Calculated properties

[r²SCAN] Cu13MnSn3S16 (space group P-43n): E_above_hull = 0.0 meV per atom, cohesion energy = 3.80 eV per atom, DOS at E_F = 0.39 per eV per atom, bare linear specific-heat coefficient γ_b = 30.0 mJ/(mol K²), crystal density = 4.75 g cm⁻³, E_form (SOC) = -0.441 eV per atom